Simulation summary

Ra3Sc4O9 in R-3m by DFT-r2SCAN => r2SCAN gap without SOC 4.06 eV